DFT results

- monoclinic AgPd2Ca4 [Cm, monoclinic]: r2SCAN mean Bader charge (Ca) 1.28 e, mean Bader charge (Pd) -1.82 e, mean Bader charge (Ag) -1.49 e
- Hf2N2S [Immm]: r2SCAN mean Bader charge (Hf) 2.41 e, mean Bader charge (N) -1.75 e, mean Bader charge (S) -1.32 e
- orthorhombic BiSn3Ti12 [Pmmm, orthorhombic]: r2SCAN mean Bader charge (Ti) 0.58 e, mean Bader charge (Sn) -1.79 e, mean Bader charge (Bi) -1.64 e
- orthorhombic PdHoAs [Pnma, orthorhombic]: r2SCAN mean Bader charge (Ho) 1.64 e, mean Bader charge (Pd) -0.55 e, mean Bader charge (As) -1.10 e
- tetragonal Al5Mn3 [I4/mmm, tetragonal]: r2SCAN mean Bader charge (Mn) -0.58 e, mean Bader charge (Al) 0.35 e
- tetragonal AuPd4Sr2As3 [P-4m2, tetragonal]: r2SCAN mean Bader charge (Sr) 1.45 e, mean Bader charge (Pd) -0.35 e, mean Bader charge (Au) -0.46 e, mean Bader charge (As) -0.35 e
- rhombohedral Sn2Zn2Ni3 [R3m, rhombohedral]: r2SCAN mean Bader charge (Ni) -0.39 e, mean Bader charge (Zn) 0.27 e, mean Bader charge (Sn) 0.31 e
- tetragonal Pd8BaP4 [I4/m, tetragonal]: r2SCAN mean Bader charge (Ba) 1.41 e, mean Bader charge (Pd) -0.11 e, mean Bader charge (P) -0.13 e
- tetragonal CoMnZrHf [P4mm, tetragonal]: r2SCAN mean Bader charge (Hf) 1.05 e, mean Bader charge (Zr) 1.13 e, mean Bader charge (Mn) -0.85 e, mean Bader charge (Co) -1.33 e
- GdFe2Ge2 [I4/mmm]: r2SCAN mean Bader charge (Gd) 1.54 e, mean Bader charge (Fe) 0.17 e, mean Bader charge (Ge) -0.94 e
- rhombohedral Ba2NAt [R-3m, rhombohedral]: r2SCAN+rVV10 mean Bader charge (Ba) 1.31 e, mean Bader charge (N) -1.86 e, mean Bader charge (At) -0.76 e
- RbLiMn2Br6 [C2/c]: r2SCAN+U+rVV10 mean Bader charge (Rb) 0.85 e, mean Bader charge (Li) 0.90 e, mean Bader charge (Mn) 1.33 e, mean Bader charge (Br) -0.73 e